{"compound": "MgSO3", "space_group": "P21/c", "method": "r2SCAN shifted to the HSE06 gap", "refractive index (589 nm, 36° from c)": 1.64, "index of refraction for b-polarized light (589 nm)": 1.75, "refractive index at 589 nm in a direction 34° from the a axis": 1.75}
{"compound": "Mg1 Mn1 O7 P2", "space_group": "P2₁/c, no. 14", "method": "r2SCAN+U shifted to the HSE06 gap", "refractive index (589 nm, 12° from c)": 1.64, "refractive index at 589 nm in a direction 11° from the a axis": 1.65, "index of refraction for b-polarized light (589 nm)": 1.66}
{"compound": "Ca2 Fe2 O5", "space_group": "Pbam, no. 55", "method": "r2SCAN+U shifted to the HSE06 gap", "na(589 nm)": 2.14, "index of refraction for b-polarized light (589 nm)": 2.17, "nc(589 nm)": 2.24}
{"compound": "tetragonal CsAuI₃ perovskite", "method": "r2SCAN+rVV10 shifted to the HSE06 gap", "ordinary index no at 589 nm (E ⊥ c)": 1.07, "nc(589 nm)": 2.54}
{"compound": "Po2 Rb1 Y1", "space_group": "R3̄m, no. 166", "method": "r2SCAN+rVV10 shifted to the HSE06 gap", "ordinary index no at 589 nm (E ⊥ c)": 3.28, "nc(589 nm)": 2.84}
{"compound": "Cs1 Ga1 S4 Sn1", "space_group": "P2₁/m, no. 11", "method": "r2SCAN+rVV10 shifted to the HSE06 gap", "refractive index (589 nm, 27° from c)": 2.12, "index of refraction for b-polarized light (589 nm)": 2.13, "refractive index at 589 nm in a direction 11° from the a axis": 2.34}
{"compound": "As2 Hf1 O8 Sr1", "space_group": "C2/m, no. 12", "method": "r2SCAN shifted to the HSE06 gap", "index of refraction for b-polarized light (589 nm)": 1.73, "refractive index at 589 nm in a direction 5° from the a axis": 1.74, "refractive index approximately perpendicular to (001) at a wavelength of 589 nm": 1.77}
{"compound": "Cl2 Se2 Th1", "space_group": "C2/m, no. 12", "method": "r2SCAN+rVV10 shifted to the HSE06 gap", "refractive index (589 nm, 52° from c)": 2.19, "index of refraction for b-polarized light (589 nm)": 2.23, "refractive index at 589 nm in a direction 31° from the a axis": 2.64}
{"compound": "BaZrGe3O9", "space_group": "P-6c2", "method": "r2SCAN shifted to the HSE06 gap", "ordinary index no at 589 nm (E ⊥ c)": 1.74, "nc(589 nm)": 1.76}
{"compound": "Ac2 C1 I1 N3", "space_group": "Cmmm, no. 65", "method": "r2SCAN shifted to the HSE06 gap", "na(589 nm)": 2.27, "index of refraction for b-polarized light (589 nm)": 2.35, "nc(589 nm)": 2.26}
{"compound": "Cu4 K2 S9 Y4", "space_group": "C2/m, no. 12", "method": "r2SCAN shifted to the HSE06 gap", "refractive index at 589 nm in a direction 21° from the a axis": 2.59, "index of refraction for b-polarized light (589 nm)": 2.62, "refractive index (589 nm, 41° from c)": 2.76}
{"compound": "K3 Pm1 Se6 Y2", "space_group": "C2/m, no. 12", "method": "r2SCAN+rVV10 shifted to the HSE06 gap", "refractive index n for 589 nm light polarised normal to (001)": 2.30, "index of refraction for b-polarized light (589 nm)": 2.47, "na(589 nm)": 2.47}
{"compound": "Al1 Mg1 Np1 O6", "space_group": "P3̄1c, no. 163", "method": "r2SCAN shifted to the HSE06 gap", "ordinary index no at 589 nm (E ⊥ c)": 2.35, "nc(589 nm)": 2.15}
{"compound": "Co1 Li4 O4", "space_group": "P1̄, no. 2", "method": "r2SCAN+U shifted to the HSE06 gap", "refractive index at 589 nm in a direction 38° from the a axis": 2.04, "refractive index for 589 nm light polarised at an angle of 32° to the b-axis": 2.07, "refractive index (589 nm, 23° from c)": 2.14}
{"compound": "PaBrCl3", "space_group": "C2/m", "method": "r2SCAN+rVV10 shifted to the HSE06 gap", "refractive index along a* (λ = 589 nm)": 1.93, "index of refraction for b-polarized light (589 nm)": 1.96, "nc(589 nm)": 2.01}
{"compound": "Ag2 H1 K3 O14 P4", "space_group": "P1̄, no. 2", "method": "r2SCAN shifted to the HSE06 gap", "refractive index for 589 nm light polarised at an angle of 40° to the b-axis": 1.59, "refractive index (589 nm, 28° from c)": 1.73, "na(589 nm)": 2.82}
{"compound": "Ca2 Ce1 Cl8", "space_group": "C2/m, no. 12", "method": "r2SCAN+rVV10 shifted to the HSE06 gap", "index of refraction for b-polarized light (589 nm)": 1.90, "refractive index (589 nm, 32° from c)": 1.98, "refractive index at 589 nm in a direction 14° from the a axis": 2.04}
{"compound": "Cl7 In3 Np1", "space_group": "Cm, no. 8", "method": "r2SCAN+rVV10 shifted to the HSE06 gap", "refractive index at 589 nm in a direction 8° from the a axis": 2.32, "index of refraction for b-polarized light (589 nm)": 2.34, "refractive index approximately perpendicular to (001) at a wavelength of 589 nm": 2.52}
{"compound": "Ba2 O6 Po1 Th1", "space_group": "R3̄, no. 148", "method": "r2SCAN shifted to the HSE06 gap + spin-orbit coupling", "ordinary index no at 589 nm (E ⊥ c)": 2.31, "nc(589 nm)": 2.28}
{"compound": "CaNiPtO4", "space_group": "Imma", "method": "r2SCAN+U shifted to the HSE06 gap", "na(589 nm)": 2.13, "index of refraction for b-polarized light (589 nm)": 2.33, "nc(589 nm)": 2.27}
{"compound": "H1 O5 P1 V1", "space_group": "P1̄, no. 2", "method": "r2SCAN+U shifted to the HSE06 gap", "refractive index (589 nm, 31° from c)": 1.99, "refractive index at 589 nm in a direction 7° from the a axis": 2.07, "refractive index for 589 nm light polarised at an angle of 44° to the b-axis": 2.11}
{"compound": "Ba2 F2 O1", "space_group": "P4₂/mcm, no. 132", "method": "r2SCAN shifted to the HSE06 gap", "ordinary index no at 589 nm (E ⊥ c)": 1.68, "nc(589 nm)": 1.71}
{"compound": "Bi2TaO5F", "space_group": "Pca21", "method": "r2SCAN shifted to the HSE06 gap + spin-orbit coupling", "na(589 nm)": 2.39, "index of refraction for b-polarized light (589 nm)": 2.26, "nc(589 nm)": 2.38}
{"compound": "CrF3·3H2O", "space_group": "R3m", "method": "r2SCAN+U+rVV10 shifted to the HSE06 gap", "ordinary index no at 589 nm (E ⊥ c)": 1.51, "nc(589 nm)": 1.46}